According to HSE, Co2Ge3O8 (space group C2/m, monoclinic) has a unit cell volume of 271.2 Å³ and a number of atoms in the cell of 26.
According to r²SCAN, the calcium osmium vanadium oxide Ca12OsV7O32 (space group P1, triclinic) has a conventional cell volume of 658.8 Å³ and a number of formula units Z of 1.
At the PET-OMAD-S (machine-learned potential) level, Ga4NP2Sb (space group P-4m2, tetragonal) shows a volume of the unit cell (Z = 1) of 154.1 Å³.
At the r2SCANh level, the lanthanum indium oxide La3In5O12 (space group Ia-3d, cubic) shows a unit cell volume of 2373 Å³, a number of formula units Z of 8 and a volume per atom of 14.83 Å³.
According to r²SCAN, NaCl-type scandium monosulfide has a conventional cell volume of 142.0 Å³ and a number of atoms in the cell of 8.
According to HSE, the cesium copper tantalum sulfide Cs2CuTaS4 (space group Fddd, orthorhombic) has a conventional cell volume (Z = 8) of 2058 Å³.
At the GGA-PBEsol level, the lead magnesium zinc telluride Pb3MgZnTe5 (space group R3m, rhombohedral) shows a unit cell volume (hexagonal axes, 30 atoms) of 887.3 Å³.
According to r²SCAN, the potassium strontium cadmium antimonide K2SrCdSb2 (space group P-4m2, tetragonal) has a volume of the unit cell of 222.1 Å³, a number of atoms in the cell of 6 and a volume per atom of 37.01 Å³.
At the PBEsol+D3(BJ) level, Cu2ZnSiTe3S (space group Pc, monoclinic) shows a volume of the unit cell (Z = 2) of 365.2 Å³.
According to PET-MAD-S 1.6+D3(BJ) (machine-learned potential), silver indium telluride (space group I-42m, tetragonal) has a volume of the unit cell (Z = 4) of 521.3 Å³ and a volume per atom of 32.58 Å³.
At the PET-OMat-S+D3(BJ) (machine-learned potential) level, GaTaCl8 (space group P2) shows a unit cell volume (Z = 1) of 281.8 Å³.
According to r²SCAN, BaSnTeO6 (space group P312) has a unit cell volume of 143.3 Å³ and a number of formula units Z of 1.
At the r²SCAN level, the strontium magnesium zirconium oxide Sr3MgZrO6 (space group R-3c, rhombohedral) shows a volume of the unit cell (hexagonal axes) of 915.4 Å³ and a number of formula units Z of 6.
At the GGA-PBEsol level, the copper cobalt iodide Cu2CoI4 (space group Fmm2, orthorhombic) shows a conventional cell volume of 818.3 Å³ and a number of atoms in the cell of 28.
At the MS-B86bl level, the hafnium palladium phosphide HfPd2P2 (space group P-3m1, trigonal) shows a cell volume (5 atoms) of 81.02 Å³.
At the PBE+D3(BJ) level, 1T-tin diselenide (remark: doubtful) shows a cell volume (3 atoms) of 76.42 Å³ and a volume per atom of 25.47 Å³.
At the GGA-PBE level, silver(III) oxide (space group Fdd2, orthorhombic) shows a unit cell volume (40 atoms) of 529.9 Å³.
According to GGA-PBE, CuMgNCl (space group I-4m2, tetragonal) has a volume of the unit cell of 223.0 Å³ and a number of formula units Z of 4.
According to r²SCAN, the Pd-Hg compound Pd3Hg (space group I4/mmm, tetragonal) has a conventional cell volume (16 atoms) of 257.8 Å³.
According to r²SCAN, TlO(OH) (space group Pnma) has a unit-cell volume of 188.6 Å³ and a number of atoms in the cell of 16.
According to r2SCAN+D3(BJ), C28H30O2S2 (space group P-1, triclinic) has a volume of the unit cell of 574.8 Å³, a number of formula units Z of 1 and a volume per atom of 9.271 Å³.
At the PET-OMat-S (machine-learned potential) level, the strontium gold zinc silicide Sr2Au2Zn3Si3 (space group C2, monoclinic) shows a cell volume (Z = 2) of 410.3 Å³.
According to rigid-ion Morse (force field), BaSrTi2O6 (space group I4mm) (remark: doubtful) has a unit-cell volume of 249.3 Å³ and a number of atoms in the cell of 20.
According to r²SCAN, ordered In0.2Al0.8As0.8Sb0.2 (space group I-4m2, tetragonal) has a volume of the unit cell of 503.4 Å³ and a number of atoms in the cell of 20.
According to r²SCAN, the Ba-Au-In-Sn compound BaAu2InSn (space group I-4m2, tetragonal) has a volume of the unit cell (10 atoms) of 263.0 Å³.
According to r²SCAN, the platinum manganese silicide Pt2MnSi (space group Cmcm, orthorhombic) has a cell volume V (16 atoms) of 238.6 Å³.
At the GGA-PBEsol level, Zr4C3P (space group R-3m, rhombohedral) shows a volume of the unit cell (hexagonal axes, Z = 3) of 335.2 Å³.
According to r²SCAN, Mg2ZnTeS2 (space group Cmc21) has a cell volume of 591.8 Å³, a number of formula units Z of 4 and a volume per atom of 24.66 Å³.
According to WC, the Ru-Rh-Ga compound RuRhGa2 (space group Fm-3m, cubic) has a unit cell volume of 215.1 Å³, a number of formula units Z of 4 and a volume per atom of 13.44 Å³.
According to r²SCAN, OsBi31O32Se16 (space group P4mm, tetragonal) has a cell volume V of 1486 Å³, a number of atoms in the cell of 80 and a volume per atom of 18.57 Å³.
According to r2SCAN+rVV10, Ni3Al (space group I4/mmm) has a unit cell volume (8 atoms) of 87.27 Å³.
At the r²SCAN level, the barium tantalum nitride Ba2TaN3 (space group C2/c, monoclinic) shows a volume of the conventional unit cell of 973.1 Å³ and a number of formula units Z of 8.